Computed values

Formula  Method  Remark  Hole barrier from the first layer into the second [eV]
β-In0.25Ga1.75O3–β-AlGaO3 heterointerface grown on β-Ga2O3(001)  a dielectric-dependent hybrid+SOC  this method failed a lab check: barrier for holes  0.116